First-principles data

Calculations on rhombohedral CsLiIn₂Cl₈ (R3̄, #148) with HSE06 yield a computed band gap of 5.00 eV.
Calculations on AsO2 (Pnma) with DD-r2SCANH with spin-orbit coupling yield a computed band gap of 7.00 eV.